DFT results

Au3Sn2Si3P6 in I-43m by r2SCAN → unit cell volume 1105 Å³, number of atoms in the cell 56
Co4Fe in R-3m by r2SCAN → unit cell volume (hexagonal axes, 15 atoms) 165.5 Å³
NaAgO in Cmme by r2SCAN → unit cell volume 183.4 Å³, number of formula units Z 4
cadmium indium selenide in I-4m2 by PET-MAD-S 1.6 (machine-learned potential) → unit cell volume (Z = 2) 352.8 Å³
AgHg2InSeS3 in Cm by r²SCAN+SOC → unit cell volume (Z = 2) 415.3 Å³
Na2DyInSe4 in R-3m by r²SCAN+rVV10 → unit cell volume (hexagonal axes, Z = 3) 583.9 Å³
GeSi5 in P3m1 by HSE06 → unit cell volume (6 atoms) 122.7 Å³
GaAlPBi in Pmm2 by PBE → unit cell volume 105.9 Å³, number of formula units Z 1